Task: estimate the DFT (r2SCAN) result for rhombohedral LaAuO3 (space group R-3c, #167).
Answer: cell volume V (hexagonal axes) 416.9 Å³, number of atoms in the cell 30 and volume per atom 13.90 Å³

Q: What does DFT (r2SCAN) give for cubic LaPbAlNbO6 (space group F-43m, #216)?
A: The cell volume V (Z = 4) is 483.5 Å³.

Task: estimate the DFT (PBEsol) result for InAlB2P4 (space group I-42m).
Answer: cell volume V (16 atoms) 264.9 Å³ and volume per atom 16.56 Å³

Task: estimate the HSEsol result for monoclinic Ag32Zr8TeSe31 (space group Cm, #8).
Answer: cell volume V 3656 Å³ and number of formula units Z 2